First-principles data

With PET-OMat-S (machine-learned potential), we obtain for AuCuPd2Sn2 [No. 156] (under uniaxial strain of +1% in the [1-100] direction) an energy relative to the unstrained structure of -0.193 meV/atom and a uniaxial stress (tension positive) of -0.280 GPa.
Calculations on WMo3Se2S6 [P-6m2] with GW (G0W0@r2SCAN) yield a calculated bandgap of 1.24 eV.